Computed values

According to r2SCAN+rVV10, CsRb2SbI6 (space group R3) has a unit-cell volume (hexagonal axes) of 1537 Å³ and a number of formula units Z of 3.
According to r2SCAN+U, cubic KBaWMoO6 (space group F-43m) has a volume of the conventional unit cell (40 atoms) of 528.4 Å³.
According to r2SCAN+rVV10, monoclinic C14H14Br2NbO4 (space group C2/c) has a unit cell volume of 1470 Å³ and a number of formula units Z of 4.
At the PBEsol level, L12 NiAu3 (space group Pm-3m) shows a unit cell volume of 61.54 Å³ and a number of formula units Z of 1.